Simulation summary

r2SCAN+rVV10 predicts that ZrTeSe [P-3m1, #164] has a density of states within about 0.4 eV of the Fermi level of 0.232 states/eV per atom.
r2SCAN predicts that KH2PO2 [C2/c] has a bulk over shear modulus of 2.14, a longitudinal sound speed of 3.83 km/s, a transverse sound speed of 2.06 km/s, a mean sound speed of 2.30 km/s, a Debye temperature of 283 K and a minimum lattice thermal conductivity of 0.76 W/(m K).
r2SCAN gives HfCo₂RuB [P4/mmm, #123] a nearest neighbours (Co–B) of 1.94 Å, a nearest neighbours (Ru–B) of 2.03 Å and a nearest neighbours (Hf–Ru) of 2.75 Å.
HSE06 gives Ba₈Mn₈O₂₁ [Pm, #6] a calculated least direct gap of 2.52 eV.
r2SCAN+rVV10 predicts that Cu₂MgSiS₄ (010) on top of Cs₂ZrCl₆ (111) has a work of separation of 0.27 J/m², a shortest distance across of 3.06 Å and an interface dipole of 0.65 eV.
PBEsol predicts that α-yttrium disilicate [P-1, #2] has a formation energy of -3.3 eV/atom.
r2SCAN gives the lanthanum 3d core state in alpha-ThSi2-type lanthanum disilicide (reference: fcc lanthanum, in space group 225) an initial state part of the shift of -0.24 eV.
rVV10 predicts that C16H4F10N4 [P-1] (remark: doubtful) has a hole mass (harmonic mean over directions) of 2.795 m_e.
HSE06 with spin–orbit coupling predicts that holes in CdZn4Te4S [Imm2] has a Seebeck coefficient at 300 K (doping 1e+18 per cm³) of 407 μV/K, a Seebeck coefficient at 300 K (doping 1e+19 per cm³) of 223 μV/K, a Seebeck coefficient at 300 K (doping 1e+20 per cm³) of 90 μV/K and a Seebeck coefficient at 300 K (doping 1e+21 per cm³) of 26 μV/K.
r2SCAN predicts that La₂₀Cr₈C₁₂Te₇ [Fm-3m, #225] has a states at Fermi level with spin-orbit coupling of 0.39 per eV per atom.
r2SCAN predicts that CmTaO₄ [P2/c, #13] has a field gradient Vzz (Ta) of -27.8 ×10²¹ V/m², a field gradient's asymmetry (Ta) of 0.26, a quadrupole coupling size (Ta) of 2134 MHz and a highest NQR line (Ta) of 454 MHz.
r2SCAN+rVV10 predicts that AgCuSe₆ [C2/m, #12] (biaxial ε_∥ = -2%, (100) plane) has a lattice constant a of 14.90 Å, a lattice constant b of 3.683 Å, a lattice constant c of 7.078 Å, a density of 5.576 g/cm³, a mean distance to the nearest neighbour of 2.373 Å and a shortest distance from Ag to its first shell of neighbours of 2.644 Å.
dielectric-dependent PBE0 gives the a-Al₀.₅Mg₀.₅O₀.₇₆N₀.₃₃/GaN heterojunction (remark: a learned potential made the glass) a calculated insulator gap of 4.75 eV.
r2SCAN gives Sr₃Al₂N₄ (101) [Pnna, #52] (outermost layer Sr, subsurface Sr and N) an outer atoms move out from slab middle (Sr) of -0.23 Å.
SCAN predicts that Sn3Si2 [R-3m] has a density of states within about 0.2 eV of the Fermi level of 0.039 states/eV per atom.
r2SCAN with spin–orbit coupling gives p-type transport in ordered MgSe₀.₇₅S₀.₂₅ [Pmn2₁, #31] a highest power factor over relaxation time (300 K) of 7.5 ×10¹⁰ W/(m K² s), a highest power factor over relaxation time (600 K) of 17 ×10¹⁰ W/(m K² s) and a highest power factor over relaxation time (900 K) of 25 ×10¹⁰ W/(m K² s).
r2SCAN predicts that Ti₄N [Pm-3m, #221] has an elastic constant (C11) of 263 GPa, an elastic constant (C12) of 115 GPa and an elastic constant (C44) of 100 GPa.
GW (G₀W₀@HSE06) gives As substituting for P in BaMg2P2O8 [R-3] (25% As) a calculated widest gap near the Fermi level of 8.311 eV and a calculated gap between filled and empty levels of 8.311 eV.
r2SCAN gives BaLa₄Ag₅ [P4/mmm, #123] an interband ε2 (0.5 eV) of 51, an interband ε2 (0.75 eV) of 29, an interband ε2 (1 eV) of 21, an interband ε2 (1.25 eV) of 14, an interband ε2 (1.5 eV) of 12 and an interband ε2 (2 eV) of 11.
PET-OMat-S (machine-learned potential) predicts that VMnGa [I4mm, #107] (-1.5% uniaxial deformation along [001]) has a lowest optical phonon at the zone centre (negative if imaginary) of 183.7 cm⁻¹.
r2SCAN predicts that Cu₂ZnSiTeS₃ [Cm, #8] (300 K) has a lattice thermal conductivity (a) of 6.5 W/(m K), a lattice thermal conductivity (b) of 5.1 W/(m K) and a lattice thermal conductivity (c) of 5.8 W/(m K).
r2SCAN+U gives CoFeSb₄O₁₂ [Cmmm, #65] an elastic constant (C11) of 397 GPa, an elastic constant (C12) of 18.8 GPa, an elastic constant (C13) of 141 GPa, an elastic constant (C22) of 404 GPa, an elastic constant (C23) of 136 GPa and an elastic constant (C33) of 415 GPa.
r2SCAN+rVV10 shifted to the HSE06 gap gives C₁₇H₁₃BrClNO [P-1, #2] a refractive index at long wavelengths of 1.89, an electronic permittivity of 3.59, a refractive index at 589 nm of 1.97, a birefringence at long wavelengths of 0.380, a birefringence at 589 nm of 0.449 and a Abbe number of 15.
WC predicts that MgHgTe2 [P3m1] (remark: without LO-TO splitting) has a highest zone-center phonon frequency of 271 cm-1.
HSE06 gives KNdSiSe₄ [P2₁, #4] (remark: 4f levels left out) a calculated band gap of 3.0 eV.
r2SCAN+rVV10 gives Si₀.₆₈B₀.₃₂O₁.₈₄ glass (remark: a learned potential made the glass) a mean Born charge (B) of 2.19 e, a mean Born charge (O) of -1.57 e and a mean Born charge (Si) of 3.23 e.
r2SCAN+rVV10 with HSE06 band edges gives GdScO₃ (110) on top of Li₂O (111) (remark: 4f levels left out) a valence offset (film less substrate) of -0.55 eV and a conduction offset (film less substrate) of -0.93 eV.
r2SCAN gives VFe₆Sn [P4/mmm, #123] a nearest neighbours (Fe–Fe) of 2.51 Å, a nearest neighbours (V–Fe) of 2.51 Å and a nearest neighbours (Fe–Sn) of 2.62 Å.
r2SCAN predicts that SrSiN2 [P21/c] (at 300 K) has a lattice thermal conductivity (a) of 3.5 W/(m K), a lattice thermal conductivity (b) of 4.3 W/(m K) and a lattice thermal conductivity (c) of 5.3 W/(m K).
r2SCAN gives Rh₅Cu [P4/mmm, #123] a permittivity at 633 nm (ε1) of -34 and a permittivity at 633 nm (ε2) of 29.
r2SCAN predicts that LaNi₂Zn [Pmmn, #59] has a states at the Fermi level per eV per atom of its element (La 5d) of 0.58, a states at the Fermi level per eV per atom of its element (La 4f) of 0.055, a states at the Fermi level per eV per atom of its element (Ni 3d) of 0.36 and a states at the Fermi level per eV per atom of its element (Zn 3d) of 0.014.
r2SCAN+rVV10 gives Ba3Bi2Sb4 [C2/m] a field gradient Vzz (Bi) of -84.5 ×10²¹ V/m², a field gradient's asymmetry (Bi) of 0.21, a quadrupole coupling size (Bi) of 862 MHz and a highest NQR line (Bi) of 143 MHz.